* Ca2Pd3NiAs4 in P-4m2, Ni_i⁰, 30-site supercell, all Δμ = 0 relative to the elemental phases: r2SCAN+rVV10 formation energy E_f 1.01 eV
* Ca4ZnO5 in I4, V_O⁰, lattice site 2a (0 0 0.04), μ_O at the O-rich limit: r²SCAN formation energy E_f 5.68 eV
* Nb2CrMn in P4/mmm, Cr_Nb⁰, 32-site supercell, all Δμ = 0 relative to the elemental phases: GGA-PBEsol formation energy E_f 0.67 eV
* MoNi3 in Pm-3n, V_Ni⁰, 32-atom host supercell, Ni-rich regime: HSE (remark: doubtful: it includes the strain energy of another functional's geometry) formation energy E_f 1.54 eV
* Ni3InSnS2 in R-3m, V_In⁰, 28-site supercell, all Δμ = 0 relative to the elemental phases: PET-OMAD-S (machine-learned potential) formation energy E_f 1.45 eV
* ordered Cd0.75Zn0.25Te in Pm, V_Cd⁰ (site 3 of 3), 32-site supercell, all Δμ = 0 relative to the elemental phases: N12 (remark: doubtful: it includes the strain energy of another functional's geometry) formation energy E_f 2.45 eV
* Pt3Al in I4/mcm, neutral Pt vacancy, site 8h at 0.21 0.71 0, Pt-rich: r²SCAN formation energy E_f 1.45 eV
* TaNiSi in Pnma, Si_Ni⁰, 24-site supercell, all Δμ = 0 relative to the elemental phases: r²SCAN formation energy E_f 1.24 eV
* Sr2Sb in I4/mmm, neutral Sb vacancy, Sb-rich: r2SCAN+rVV10 formation energy E_f 4.28 eV
* Pt2GaSi2 in P63/mmc, neutral Ga vacancy, Ga-rich: r²SCAN formation energy E_f 2.02 eV
* antifluorite Mg2Sn, V_Sn⁰, in the tin-rich limit: r²SCAN formation energy E_f 3.11 eV
* NaSO2Br in P21/m, S_Br⁰, 30-site supercell, all Δμ = 0 relative to the elemental phases: MS-B86bl (remark: doubtful: it includes the strain energy of another functional's geometry) formation energy E_f 1.58 eV
* ScSe in P63/mmc, V_Se⁰ (site 1 of 2), 32-atom host supercell, Sc-rich regime: r²SCAN formation energy E_f 0.67 eV
* MnSb4Se7 in C2/m, O_i⁰, 36-site supercell, all Δμ = 0 relative to the elemental phases: r²SCAN (remark: not the ground state; doubtful) formation energy E_f -0.98 eV
* Rh3Pt in I4/mmm, neutral Rh vacancy (site 2 of 2), 32-atom cell, Pt-rich: r²SCAN formation energy E_f 1.39 eV
* ordered W0.75Mo0.25 in Fm-3m, V_W⁰ (next to 4 Mo and 4 W), 32-atom host supercell, Mo-rich regime: r²SCAN (remark: doubtful) formation energy E_f 3.26 eV
* InGa7O12 in P-1, neutral O vacancy, O-rich: r²SCAN formation energy E_f 4.34 eV
* B4PAsSb2 in I-42m, V_B⁰, 32-site supercell, all Δμ = 0 relative to the elemental phases: r²SCAN (remark: doubtful) formation energy E_f 1.48 eV
* ZrRh8Sb2 in Immm, H_i⁰, 33-site supercell, all Δμ = 0 relative to the elemental phases: OFR2 (remark: doubtful: it includes the strain energy of another functional's geometry) formation energy E_f -0.49 eV
* Ba2Pd6SiAs in R-3m, neutral Ba vacancy, 30-atom cell, from the pure elements: r²SCAN (remark: doubtful) formation energy E_f 3.65 eV
* Cs3CeHo2Te6 in C2/m, neutral Cs vacancy, site 2a at 0 0 0, Cs-rich: r2SCAN+rVV10 formation energy E_f 2.26 eV
* Rh3Cu3S8 in R-3m, Rh_Cu⁰ (4-fold site), 28-site supercell, all Δμ = 0 relative to the elemental phases: r²SCAN formation energy E_f -0.23 eV
* Ni9SiSb2 in P4/mmm, Ni_Sb⁰, 48-site supercell, all Δμ = 0 relative to the elemental phases: r²SCAN formation energy E_f 0.57 eV
* CdInGaO4 in Cm, V_O⁰ (next to 1 Cd, 1 Ga and 2 In), 28-site supercell, all Δμ = 0 relative to the elemental phases: r²SCAN formation energy E_f 3.34 eV